Compound, Symmetry, Theory, "Wigner coherence term as a fraction of the total lattice thermal conductivity at room temperature (r2SCAN, Boltzmann transport) [%]", Highest-to-lowest directional ratio of lattice thermal conductivity κl at room temperature obtained by solving the BTE with r2SCAN force constants, r2SCAN BTE phonon thermal conductivity κph in the direction of poorest heat conduction at room temperature [W/m·K], "Mean ratio of phonon line width to phonon frequency at room temperature (DFT-BTE, r2SCAN) [%]", "Directionally averaged lattice contribution to the thermal conductivity at room temperature (DFT, r2SCAN) [W/m·K]"
arsenopyrite-type RuSbTe, P21/c, Boltzmann equation in r2SCAN, 0.60, 1.12, 16.41, 0.24, 17.56